Calculated properties

Crystal  Space group  System  Method  Remark  Specific surface energy [J/m2]
ZnI3  C2, monoclinic  (010) surface  r²SCAN  -  0.14
MnAlGe  Fdd2  (010) surface  r²SCAN  -  1.08
HfZr2Rh3  Immm, orthorhombic  (001) surface, 14.9 Å film  GGA-PBEsol  -  1.70
ZrSb2  Pnnm, orthorhombic  (100) surface, Sb termination above Zr  r²SCAN  -  0.90
Fe6Al2B  P-62m  (10-10) surface, ending in Fe over Al  r²SCAN  -  2.04
TaNb7  I4/mmm, tetragonal  (100) surface, 4.6 Å film  r²SCAN  -  2.29
TiTaMo  I4mm, tetragonal  (110) surface  r²SCAN  -  2.32
TaNbWMo3  P2_1/m, monoclinic  (100) surface, 13.5 Å film  GGA-PBEsol  -  3.09
TiVGe  Pnma, orthorhombic  (100) surface, 9.9 Å film  MACE-MPA-0 (machine-learned potential)  -  2.32
NaZn2Cr2O10H3  C2/m  (201) surface, no spin  r2SCAN+rVV10  may be polar  0.65
CsLaTe2  R-3m, rhombohedral  (11-20) surface, 4.7 Å film  PET-OMat-S+D3(BJ) (machine-learned potential)  -  0.43
Hf3SnO8  P1, triclinic  (11-1) surface  r²SCAN  -  1.38
ErIrB4  Pbam, orthorhombic  (211) surface  r²SCAN  -  1.96
SrPd2Ge2  I4/mmm, tetragonal  (001) surface, a half-occupied layer of Sr termination above Ge  r²SCAN  -  1.00
rock-salt HgTe  -  (210) surface, HgTe termination above HgTe  r2SCAN+rVV10  -  0.45
ThTiO4  I4_1/a, tetragonal  (110) surface  r²SCAN  -  1.26